Calculated properties

tetragonal Mg2TiWN4 (I-4m2)
functional: r²SCAN
ratio of the second-greatest to the greatest of the three principal plasma energies: 1
share of sunlight that a flat surface absorbs: 50 %
transmittance of daylight through a film 10 nm thick: 60 %
plasmonic quality −ε1/ε2 at 633 nm: 0.00
reflectance at 633 nm: 36 %
contrast of the reflectance between polarisations at 633 nm: 11 points

NbAs (I41md)
functional: r²SCAN
remark: only rough, in a semimetal
ratio of the second-greatest to the greatest of the three principal plasma energies: 1

hexagonal VSi2
functional: r²SCAN
ratio of the second-greatest to the greatest of the three principal plasma energies: 0.67
share of sunlight that a flat surface absorbs: 51 %
transmittance of daylight through a film 10 nm thick: 21 %
plasmonic quality −ε1/ε2 at 633 nm: 0.00
reflectance at 633 nm: 51 %
contrast of the reflectance between polarisations at 633 nm: 6 points

triclinic Ti8Ta5N15 (P-1)
functional: r²SCAN
ratio of the second-greatest to the greatest of the three principal plasma energies: 0.79
share of sunlight that a flat surface absorbs: 38 %
transmittance of daylight through a film 10 nm thick: 52 %
plasmonic quality −ε1/ε2 at 633 nm: 1.16
reflectance at 633 nm: 70 %
contrast of the reflectance between polarisations at 633 nm: 3 points

cubic TiMoTc2 (Fm-3m)
functional: r²SCAN
ratio of the second-greatest to the greatest of the three principal plasma energies: 1
share of sunlight that a flat surface absorbs: 36 %
transmittance of daylight through a film 200 nm thick: 0.00 %
plasmonic quality −ε1/ε2 at 555 nm: 0.00
reflectance at 555 nm: 59 %
contrast of the reflectance between polarisations at 555 nm: 0 points

tetragonal Ba2WO4 (I4/mmm)
functional: r²SCAN
ratio of the second-greatest to the greatest of the three principal plasma energies: 0.24
share of sunlight that a flat surface absorbs: 67 %
transmittance of daylight through a film 10 nm thick: 87 %
plasmonic quality −ε1/ε2 at 633 nm: 0.00
reflectance at 633 nm: 30 %
mean ε2 of the transitions between bands from 800 to 2500 nm: 4.6

hexagonal Cu2Ge (P-62m)
functional: r²SCAN
ratio of the second-greatest to the greatest of the three principal plasma energies: 0.75
share of sunlight that a flat surface absorbs: 26 %
transmittance of daylight through a film 10 nm thick: 22 %
plasmonic quality −ε1/ε2 at 633 nm: 0.76
reflectance at 633 nm: 73 %
contrast of the reflectance between polarisations at 633 nm: 14 points